[r²SCAN+rVV10] SrCuInSe3 (space group P21/m): 50 K vibrational entropy = 33.6 J/(mol K), 100 K vibrational entropy = 96.0 J/(mol K), 200 K vibrational entropy = 185.4 J/(mol K), 298 K vibrational entropy = 241.8 J/(mol K), 600 K vibrational entropy = 345.0 J/(mol K), 1000 K vibrational entropy = 420.6 J/(mol K)
[r²SCAN] Y3AlN (space group Pm-3m): wavenumber of the lowest-lying optical phonon at the Brillouin zone centre (negative if imaginary) = 142.8 1/cm, isotropically averaged linear thermal expansion coefficient (TEC) at 300 K = 8.029 ppm/°C, Grüneisen constant γ at 300 K = 1.294, heat capacity C_p at 300 K = 114.90 J/(mol K), entropy at 298.15 K = 146.90 J/(mol K)
[r²SCAN] Y2MgNi2 (space group P4/mbm): formation energy relative to the convex hull = 5 meV/atom, energy of cohesion = 4.17 eV/atom, electronic DOS g(E_F) = 0.72 per eV per atom, bare Sommerfeld coefficient = 8.50 mJ/(mol K²), density = 5.25 g/cm3
[r²SCAN+rVV10] amorphous Ta11.6La11.3Hf10.3O66.7 (remark: a learned potential made the glass): phonon contribution to the entropy at 300 K = 2.66 k_B per atom, zero-point energy = 64.3 meV/atom
[r²SCAN] W2Mn3Co (space group R-3m): formation energy relative to the convex hull = 211 meV/atom, energy of cohesion = 4.96 eV/atom, electronic DOS g(E_F) = 0.80 per eV per atom, bare Sommerfeld coefficient = 11.28 mJ/(mol K²), density = 12.85 g/cm3, formation enthalpy with spin-orbit coupling = 0.104 eV/atom
[r²SCAN+rVV10] amorphous SiB:H (27 at.% Si, 36 at.% B and 37 at.% H, mass density 2.069 g cm⁻³) (remark: a learned potential made the glass): phonon contribution to the entropy at 300 K = 1.175 k_B per atom, zero-point energy = 155 meV/atom
[PBEsol+DMFT] BaCo2C2 (space group I4/mmm): γ_el = 4.870 mJ/(mol K²)
[r²SCAN] Ca3Pt4Si4 (space group Immm): formation energy relative to the convex hull = 18 meV/atom, energy of cohesion = 5.36 eV/atom, electronic DOS g(E_F) = 0.38 per eV per atom, bare Sommerfeld coefficient = 9.8 mJ/(mol K²), density = 7.97 g/cm3, formation enthalpy with spin-orbit coupling = -1.009 eV/atom
[r²SCAN+rVV10] Cd2TeSe (space group R3m): C_V at 50 K = 48.8 J/(mol K), C_V at 100 K = 78.4 J/(mol K), C_V at 200 K = 93.6 J/(mol K), C_V at 298 K = 96.8 J/(mol K), C_V at 600 K = 99.2 J/(mol K), C_V at 1000 K = 99.6 J/(mol K)
[r²SCAN] ZrZnGe (space group I4/mmm): formation energy relative to the convex hull = 0.0 meV/atom, energy of cohesion = 4.28 eV/atom, electronic DOS g(E_F) = 0.36 per eV per atom, bare Sommerfeld coefficient = 2.55 mJ/(mol K²), density = 7.31 g/cm3
[r²SCAN] LaRh2Bi3 (space group Pmc21): formation energy relative to the convex hull = 101 meV/atom, energy of cohesion = 4.07 eV/atom, electronic DOS g(E_F) = 0.63 per eV per atom, bare Sommerfeld coefficient = 8.88 mJ/(mol K²), density = 11.05 g/cm3, formation enthalpy with spin-orbit coupling = -0.428 eV/atom
[r²SCAN+U] LiMnO2 (space group Pmmn): C_V at 50 K = 6.4 J/(mol K), C_V at 100 K = 26.0 J/(mol K), C_V at 200 K = 59.2 J/(mol K), C_V at 298 K = 76.4 J/(mol K), C_V at 600 K = 92.8 J/(mol K), C_V at 1000 K = 97.2 J/(mol K)
[r²SCAN] Y3Zn4Ga4 (space group Immm): formation energy relative to the convex hull = 0.0 meV/atom, energy of cohesion = 3.31 eV/atom, electronic DOS g(E_F) = 0.21 per eV per atom, bare Sommerfeld coefficient = 5.4 mJ/(mol K²), density = 6.47 g/cm3
[r²SCAN+U] Ba2Tb2Co4O11 (space group P2): formation energy relative to the convex hull = 63 meV/atom, electronic DOS g(E_F) = 0.08 per eV per atom, bare Sommerfeld coefficient = 3.6 mJ/(mol K²), density = 7.32 g/cm3, total magnetic moment μ_tot excluding 4f electrons = 1.19 μB per formula unit
[r²SCAN] Y3ScRh4 (space group P4/mmm): formation energy relative to the convex hull = 21 meV/atom, energy of cohesion = 5.67 eV/atom, electronic DOS g(E_F) = 0.38 per eV per atom, bare Sommerfeld coefficient = 7.12 mJ/(mol K²), density = 7.87 g/cm3
[r²SCAN] Cu6GaO8 (space group Fm-3m): formation energy relative to the convex hull = 68 meV/atom, energy of cohesion = 4.16 eV/atom, electronic DOS g(E_F) = 0.04 per eV per atom, bare Sommerfeld coefficient = 1.5 mJ/(mol K²), density = 5.26 g/cm3